Calculations on Y3Mg7Ru (P63/mmc, #194) with DFT-r2SCAN yield a plasma energy of 3.0 eV, a root mean square Fermi speed of 0.42 ×10⁶ m/s, a states of both spins at Fermi level of 0.50 per eV per atom, an electron phonon coupling lambda of 0.27, a transport electron phonon coupling of 0.27 and a phonon energy below which half of the transport coupling lies of 16 meV.